DFT results

compound & symmetry & system & method & result \\
\hline
InAsSe3 & Cmc21 & N on Se's site, site 4a at 0 0.42 0.32, in the growth that favours it most & r²SCAN+rVV10 with HSE06 band edges & formation energy with Fermi level in mid gap 2.63 eV \\
KCaAt3 & P63/mmc & - & GGA-PBEsol & mean electron effective mass 0.25 m_e \\